DFT results

Crystal, Symmetry, Case, Functional, Result, measured
intermetallic KAu3Cd4, P4/mmm, -, "r2SCAN, harmonic", "DFT (r2SCAN) vibrational entropy at T = 298 K 396.8 J/(mol K); frequency of the top phonon branch at Γ at the r2SCAN level, ignoring LO-TO splitting 136 cm^-1; wavenumber of the largest imaginary mode at the r²SCAN level (written as negative, 0 if absent) 0 cm^-1; r2SCAN-calculated lowest optical vibrational frequency at Γ (minus sign for imaginary modes) 38 cm^-1; r²SCAN mean phonon frequency 87 cm^-1; zero-point energy (r2SCAN) 16.2 meV per atom", -
Zn3B7O13F, R3c, -, r2SCAN, "constant-volume heat capacity (Cv, 50 K) 29 J/(mol K); constant-volume heat capacity (Cv, 100 K) 101 J/(mol K); constant-volume heat capacity (Cv, 200 K) 226 J/(mol K); constant-volume heat capacity (Cv, 298 K) 322 J/(mol K); constant-volume heat capacity (Cv, 600 K) 485 J/(mol K); constant-volume heat capacity (Cv, 1000 K) 550 J/(mol K)", -
intermetallic La6PdIn3, P2_1/m, -, r2SCAN, hull distance 69 meV per atom; cohesive energy per atom 4.03 eV per atom; total DOS at the Fermi energy 0.82 per eV per atom; band value of the electronic specific heat coefficient 19.4 mJ/(mol K²); ρ_calc 6.97 g/cm³, -
Mn8 O16 Po1, P-1, -, r2SCAN+U, hull distance 52 meV per atom; total DOS at the Fermi energy 0.15 per eV per atom; band value of the electronic specific heat coefficient 8.8 mJ/(mol K²); ρ_calc 5.38 g/cm³; formation energy per atom including spin-orbit coupling -1.786 eV per atom, -
TiTaMo4, Cmmm, -, r2SCAN, hull distance 0.0 meV per atom; cohesive energy per atom 6.03 eV per atom; total DOS at the Fermi energy 0.52 per eV per atom; band value of the electronic specific heat coefficient 7.44 mJ/(mol K²); ρ_calc 10.6 g/cm³; formation energy per atom including spin-orbit coupling -0.174 eV per atom, -
intermetallic CaCuGa, Pnma, -, r2SCAN, hull distance 0.0 meV per atom; cohesive energy per atom 3.32 eV per atom; total DOS at the Fermi energy 0.41 per eV per atom; band value of the electronic specific heat coefficient 2.91 mJ/(mol K²); ρ_calc 4.97 g/cm³, -
copper magnesium oxide CuMg3O4, Pm-3m, -, r2SCAN, hull distance 30 meV per atom; cohesive energy per atom 4.94 eV per atom; total DOS at the Fermi energy 0.15 per eV per atom; band value of the electronic specific heat coefficient 2.88 mJ/(mol K²); ρ_calc 4.50 g/cm³, -
Be2 Ga5 Hf12 Sb9 Ti8, P-62m, element: Sb, "r2SCAN+rVV10, harmonic", "upper-to-lower edge frequency ratio of the lowest phonon band gap (r2SCAN, 1 if no gap) 1.63; zero-point energy (r2SCAN) 33.5 meV per atom; DFT (r2SCAN) vibrational entropy at T = 298 K 1184 J/(mol K); centroid of the Sb-projected phonon DOS calculated with r2SCAN 151 cm^-1; antimony mean force constant ⟨F⟩ calculated with r2SCAN 181 N/m; RMS displacement of Sb along one axis at 0 K (r2SCAN) 0.0326 Å", -
double perovskite Sr2NdBiO6, -, -, r2SCAN, "constant-volume heat capacity (Cv, 50 K) 49 J/(mol K); constant-volume heat capacity (Cv, 100 K) 110 J/(mol K); constant-volume heat capacity (Cv, 200 K) 180 J/(mol K); constant-volume heat capacity (Cv, 298 K) 210 J/(mol K); constant-volume heat capacity (Cv, 600 K) 238 J/(mol K); constant-volume heat capacity (Cv, 1000 K) 245 J/(mol K)", -
barium selenide BaSe3, P-42_1m, -, r2SCAN+rVV10, "constant-volume heat capacity (Cv, 50 K) 49.2 J/(mol K); constant-volume heat capacity (Cv, 100 K) 77.6 J/(mol K); constant-volume heat capacity (Cv, 200 K) 92.8 J/(mol K); constant-volume heat capacity (Cv, 298 K) 96.4 J/(mol K); constant-volume heat capacity (Cv, 600 K) 98.8 J/(mol K); constant-volume heat capacity (Cv, 1000 K) 99.6 J/(mol K)", -
La2ScAgO, P4/mmm, -, r2SCAN, hull distance 91 meV per atom; cohesive energy per atom 4.84 eV per atom; total DOS at the Fermi energy 0.90 per eV per atom; band value of the electronic specific heat coefficient 10.60 mJ/(mol K²); ρ_calc 6.38 g/cm³, -
calcium indium arsenide CaIn2As2, R-3m, -, r2SCAN+rVV10, "constant-volume heat capacity (Cv, 50 K) 46.0 J/(mol K); constant-volume heat capacity (Cv, 100 K) 89.0 J/(mol K); constant-volume heat capacity (Cv, 200 K) 113.5 J/(mol K); constant-volume heat capacity (Cv, 298 K) 119.5 J/(mol K); constant-volume heat capacity (Cv, 600 K) 123.5 J/(mol K); constant-volume heat capacity (Cv, 1000 K) 124.0 J/(mol K)", -
Cl1 F1 Hg2 In2, Pmc2_1, -, r2SCAN+rVV10, hull distance 51 meV per atom; cohesive energy per atom 2.42 eV per atom; total DOS at the Fermi energy 0.08 per eV per atom; band value of the electronic specific heat coefficient 1.08 mJ/(mol K²); ρ_calc 7.98 g/cm³; formation energy per atom including spin-orbit coupling -0.913 eV per atom, -
B1 C1 Ru1, Pmm2, 1/1 superlattice, PBEsol+DMFT, γ 5.559 mJ/(mol K²), -
Hg1 Li1 P1 S4, I-4, -, r2SCAN, "constant-volume heat capacity (Cv, 50 K) 48.3 J/(mol K); constant-volume heat capacity (Cv, 100 K) 84.0 J/(mol K); constant-volume heat capacity (Cv, 200 K) 129.5 J/(mol K); constant-volume heat capacity (Cv, 298 K) 149.8 J/(mol K); constant-volume heat capacity (Cv, 600 K) 167.3 J/(mol K); constant-volume heat capacity (Cv, 1000 K) 172.2 J/(mol K)", -
α-Sr3(PO4)2, -, -, r2SCAN, phonon contribution to the entropy (T = 50 K) 22 J/(mol K); phonon contribution to the entropy (T = 100 K) 78 J/(mol K); phonon contribution to the entropy (T = 200 K) 183 J/(mol K); phonon contribution to the entropy (T = 298 K) 266 J/(mol K); phonon contribution to the entropy (T = 600 K) 448 J/(mol K); phonon contribution to the entropy (T = 1000 K) 601 J/(mol K), standard entropy = 70 cal/(mol K)
As1 Ge1 Rh2 Y1, I4mm, -, PBEsol+DMFT, γ 8.425 mJ/(mol K²), -
CoNi14As, Amm2, -, r2SCAN, hull distance 53 meV per atom; cohesive energy per atom 4.54 eV per atom; total DOS at the Fermi energy 1.07 per eV per atom; band value of the electronic specific heat coefficient 40.5 mJ/(mol K²); ρ_calc 9.24 g/cm³, -
Cu1 Mg1 O6 Se2, C2/m, -, r2SCAN, "constant-volume heat capacity (Cv, 50 K) 33 J/(mol K); constant-volume heat capacity (Cv, 100 K) 84 J/(mol K); constant-volume heat capacity (Cv, 200 K) 151 J/(mol K); constant-volume heat capacity (Cv, 298 K) 188 J/(mol K); constant-volume heat capacity (Cv, 600 K) 229 J/(mol K); constant-volume heat capacity (Cv, 1000 K) 241 J/(mol K)", -
titanium palladium carbide Ti2PdC, R3m, -, r2SCAN, hull distance 66 meV per atom; cohesive energy per atom 6.01 eV per atom; total DOS at the Fermi energy 0.85 per eV per atom; band value of the electronic specific heat coefficient 8.00 mJ/(mol K²); ρ_calc 6.77 g/cm³, -
γ-Cu3Sn, Fm-3m, -, r2SCAN, hull distance 89 meV per atom; cohesive energy per atom 3.65 eV per atom; total DOS at the Fermi energy 0.20 per eV per atom; band value of the electronic specific heat coefficient 1.92 mJ/(mol K²); ρ_calc 9.13 g/cm³; formation energy per atom including spin-orbit coupling 0.091 eV per atom, "Cu3Sn (orthorhombic Cu3Ti type, Pmmn): formation enthalpy = -32.8 kJ/mol; Cu3Sn (phase not stated): density = 8.9 g/cm³ (298 K)"
Ba4AmO5, I4, -, r2SCAN, hull distance 22 meV per atom; cohesive energy per atom 5.21 eV per atom; total DOS at the Fermi energy 0.17 per eV per atom; band value of the electronic specific heat coefficient 4.0 mJ/(mol K²); ρ_calc 7.13 g/cm³; formation energy per atom including spin-orbit coupling -2.754 eV per atom, -
ordered Ga0.5Al0.5P, R3m, -, r2SCAN, V(300 K) 20.56 Å³/atom; density at 300 K 3.20 g/cm³; static bulk modulus 89 GPa; modulus of hydrostatic compression at a temperature of 0 K 88 GPa; modulus of hydrostatic compression at a temperature of 300 K 87 GPa; Cp at 300 K 42.4 J/(mol K), -
corundum-type V2O3, R-3c, -3.6% biaxial strain in the (10-10) plane, PBEsol+DMFT, γ 75.05 mJ/(mol K²), -